Simulation summary

Within r2SCAN, CsNa3Hg (P21/m) is found to have a states at Fermi level with spin-orbit coupling of 0.44 per eV per atom.